When Ag2Rh3Ca8 (Cmmm, No. 65) is calculated with DFT (r2SCAN), the real part ε1 of the complex permittivity for 633 nm light is -8.5 and the imaginary permittivity ε″ at 633 nm is 12.
When the SrN (010) surface (C2/m, No. 12) (slab thickness = 9.3 Å) is calculated with DFT (r2SCAN), the average nearest-neighbour interatomic distance is 2.146 Å, the z_max − z_min of the slab's atomic positions is 7.535 Å and the minimum atomic pair distance r_min is 1.150 Å.
When O_i in Zn2SiO4 phase III is calculated with r2SCAN with HSE06 band edges, the E_ZPL (hole capture, initial charge -1) is 2.67 eV.
When Ni_Co (site 4 of 4) in Co2Ru3Mo2 (P3m1, No. 156) (Ni doping level: 25%) is calculated with DFT (r2SCAN), the cell length a is 2.707 Å, the c-axis length is 29.79 Å, the average distance from the dopant site to its 12 nearest neighbors is 2.612 Å and the volumetric strain based on volume per atom is -0.071 %.
We ran r2SCAN+rVV10 on SnPtSe4 (P2/m, No. 10) and found that its √⟨u²⟩ per Cartesian component for Pt at 0 K is 0.029 Å, its √⟨u²⟩ per Cartesian component for Sn at 0 K is 0.038 Å and its √⟨u²⟩ per Cartesian component for Se at 0 K is 0.040 Å.
We ran DFT-PBEsol on WNb2HfC3 (R3m, No. 160) and found that its volume is 12.2 A^3/atom.
We ran DFT (r2SCAN) on LiC2O2 (C2/m, No. 12) and found that its lowest optical phonon frequency at Γ (imaginary shown as negative) is 89.85 1/cm.
We ran DFT (r2SCAN) on MgCaBa (I4/mmm, No. 139) (remark: the magnetic order is undecided) and found that its largest local moment is 0.09 μ_B, its μ_0M_s is 0.04 T and its absolute spin polarisation at the Fermi level is 7 %.
We ran hybrid DFT (HSE06) on the v_Zn-Cl_S associate in cubic ZnS and found that its binding energy Eb (positive means attraction) for EF = Ev + Eg/2 is 1.49 eV, its binding energy Eb (positive means attraction) for n-type limit, EF = Ec is 1.49 eV and its binding energy Eb (positive means attraction) for neutral defects is 3.49 eV.
We ran r2SCAN+U and HSE06 on BaCoSe2O8 (R-3, No. 148) and found that its ωLO,max is 902 1/cm.
When MoLaO4 (C2/c, No. 15) (temp. 600 K) is calculated with r2SCAN+U, the a-axis lattice thermal conductivity is 1.9 W/m-K, the lattice thermal conductivity along the b axis is 1.6 W/m-K and the LTC along the c-axis is 2.0 W/m-K.
When BaSCNCl (P21/m, No. 11) is calculated with DFT (r2SCAN), the phonon free energy Fph(50 K) is 64 meV/atom, the phonon free energy Fph(100 K) is 60 meV/atom, the phonon free energy Fph(200 K) is 41 meV/atom, the phonon free energy Fph(298 K) is 13 meV/atom, the phonon free energy Fph(600 K) is -111 meV/atom and the phonon free energy Fph(1000 K) is -330 meV/atom.